First-principles data

Compound; Space group; Method; Result
Al2CoSc8; Immm, #71; r²SCAN; "C44 30.4 GPa; C55 55.9 GPa; C66 40.6 GPa"
LaBaTe2; R-3m, #166; r2SCAN+rVV10; "C11 74.9 GPa; C12 22.4 GPa; C13 36.7 GPa; C33 64.7 GPa; C44 39.7 GPa; C14 18.9 GPa"
face-centered cubic gadolinium metal; -; r²SCAN; "C11 45.0 GPa; C12 28.4 GPa; C44 31.3 GPa"
Ca2ScMoO6; C2/m; r2SCAN+U; C46 -9.0 GPa
ZrPd2Pt8; C2/m; r²SCAN; "C44 105 GPa; C55 62.0 GPa; C66 96.7 GPa; C15 -11.5 GPa; C25 1.6 GPa; C35 8.1 GPa"
SrSe2F10; C2/c, #15; r2SCAN+rVV10; "C44 20.4 GPa; C55 15.9 GPa; C66 12.4 GPa; C15 3.5 GPa; C25 0.8 GPa; C35 -0.7 GPa"
InTi6Sb2; P-62m, #189; r²SCAN; "C11 183 GPa; C12 104 GPa; C13 89.5 GPa; C33 138 GPa; C44 56.3 GPa"
CdAl2Cl8; Pc; r2SCAN+rVV10; "C11 33.1 GPa; C12 8.8 GPa; C13 9.6 GPa; C22 17.1 GPa; C23 8.5 GPa; C33 25.7 GPa"